We ran r2SCAN meta-GGA on LuAu2In (No. 225) and found that its mean density of states in a window of roughly ±0.2 eV centred on E_F is 0.391 states/eV per atom, its mean Fermi speed is 9.336 10⁵ m/s, its Drude ħω_p (rms average over x, y and z) is 6.815 eV and its direction-averaged ρλ is 10.94 10⁻¹⁶ Ω m².